## amorphous SrTiO3, Al on Ti's site
HSE06 results
remark: this method failed its lab check; a learned potential made the glass
standard deviation over sites of the transition level above valence band (0/-1): 0.27 eV